Computed values

C11H15ClN2O2 in P21/m; r²SCAN with spin–orbit coupling; spin splitting ΔEVB: 0.00 meV; linear-in-k valence-band spin-splitting parameter: 0.00 eV Å; magnitude of the conduction-band spin splitting: 0.00 meV; conduction-band spin-splitting constant α: 0.00 eV Å
cubic YPt3(110) deposited on cubic Fe(110); r²SCAN+rVV10; work of separation W_sep: 5.08 J m⁻²; shortest interatomic distance across the interface: 2.50 Å; CPD: -0.04 eV
Ba3Ca2Au4 in C2/m; r2SCAN; DOS at EF: 0.81 per eV per atom
Sr2Pd4AgSn3 in P-4m2; r2SCAN; real relative permittivity (n² − k²) at 633 nm: -8.7; optical dielectric constant (imaginary part, 633 nm): 8.3
Ru2HfAl in P4/mmm; r2SCAN; magnitude of e²qQ/h at the Hf site: 210 MHz; highest zero-field quadrupole resonance frequency of the Hf nuclei: 45.0 MHz; Vzz(Al): 0.95 ×10²¹ V/m²; asymmetry parameter of the electric field gradient at Al: 0.00; magnitude of e²qQ/h at the Al site: 3.38 MHz; highest zero-field quadrupole resonance frequency of the Al nuclei: 1.01 MHz
Mg2HgZnS4 in I-42m, antisite Zn on the Hg sublattice (Zn_{Hg}), optimal growth conditions for forming the defect; r²SCAN with HSE06 band edges; formation energy for EF in the middle of the band gap: 0.09 eV
Hf5Ta2C7 in P-1, neutral antisite Hf on the Ta sublattice (Hf_{Ta}), 28 atoms/cell; HSE06; near-Fermi-level density of states (DOS, window half-width ≈ 0.4 eV): 0.140 states/eV per atom
CaHfSiO5 in C2/c, electrons; HSE06 with spin–orbit coupling; Seebeck coefficient at 900 K and a carrier concentration of 1e+18 cm⁻³: -635 uV/K; Seebeck coefficient at 900 K and a carrier concentration of 1e+19 cm⁻³: -438 uV/K; Seebeck coefficient at 900 K and a carrier concentration of 1e+20 cm⁻³: -254 uV/K; Seebeck coefficient at 900 K and a carrier concentration of 1e+21 cm⁻³: -111 uV/K
InSbO4 in I-4; r2SCAN (remark: doubtful: it relaxed to a cell whose proportions differ from the given one's by over 8%; without LO-TO splitting); maximum zone-center phonon frequency (no LO-TO splitting): 827 cm⁻¹
NaLaSe2 in R-3m, T = 300 K; r²SCAN+rVV10; 50% quantile of the κL-weighted phonon frequency distribution: 63 cm⁻¹; 90% quantile of the κL-weighted phonon frequency distribution: 124 cm⁻¹
Sr2Ag3Al in Cm; r2SCAN; Sr 4d PDOS at EF (states/eV/Sr atom): 0.61; Ag 4d PDOS at EF (states/eV/Ag atom): 0.048; Al 3p PDOS at EF (states/eV/Al atom): 1.40
SrMg2Rh2 in I4/mmm; PBEsol; ΔHf: -0.2 eV per atom
MnAu6Zn in P21/m; r2SCAN; ΔHf: -0.2 eV per atom
W3Mo in Cmmm; PBEsol; min. optical phonon freq. at Γ (imag. as negative): 97.42 cm⁻¹
monoclinic TaSb2(20-1) deposited on cubic MgO(100); r²SCAN+rVV10; shortest interatomic distance across the interface: 3.21 Å; dipole-induced potential shift at the interface: 0.513 eV
Cu2CdSnSe3S in Cm, In substitutional on Cd (In_{Cd}), optimal growth conditions for forming the defect; r²SCAN with HSE06 band edges; formation energy (charge +1, Fermi level at VBM): -0.30 eV; formation energy (charge 0, Fermi level at VBM): 0.42 eV
BaCu2Te2 in P-3m1, in the SrCu2Te2 lattice; HSE06; min. optical phonon freq. at Γ (imag. as negative): 41.58 cm⁻¹
ErCuSn (11-21) in P63/mmc, outermost layer a half-occupied layer of CuSn, subsurface Er; r2SCAN; mean tensile surface stress averaged over in-plane directions: 1.3 N/m
CaCu2Al5 in Immm; r2SCAN; ε2^inter(0.5 eV): 38; ε2^inter(0.75 eV): 20; ε2^inter(1 eV): 14; ε2^inter(1.25 eV): 23; ε2^inter(1.5 eV): 27; ε2^inter(2 eV): 34
Ni2Al3 in I4/mmm; PBEsol+DMFT; largest local d moment surviving at long times in the paramagnet: 0.020 Bohr magnetons; maximum instantaneous local moment of a d shell: 0.927 Bohr magnetons; quasiparticle mass renormalization: 1.103
Ti2FeHg2 in I4/mmm; r2SCAN; compression modulus: 105 GPa
α-Al2O3 in R-3c, Mg–Ca defect pair (Mg_{Al}–Ca_{Al}); r2SCAN; acceptor ionization energy (0/−): 0.40 eV; (−/2−) thermodynamic transition level above the valence band edge: 1.18 eV
Mg2LaTaO6 in R-3; r²SCAN+rVV10 (remark: doubtful); directional harmonic mean hole mass ⟨1/mh*⟩⁻¹: 2.688 m0
PbZrxGe1−xO3 (x = 0.25)/KxNa1−xTaO3 (x = 0.5) interface on a (001) K0.5Na0.5TaO3 substrate; a dielectric-dependent hybrid with spin–orbit coupling; valence band offset ΔEv (positive if lower in K0.5Na0.5TaO3): 0.870 eV; calculated bandgap of PbZr0.25Ge0.75O3: 3.219 eV; calculated bandgap of K0.5Na0.5TaO3: 3.946 eV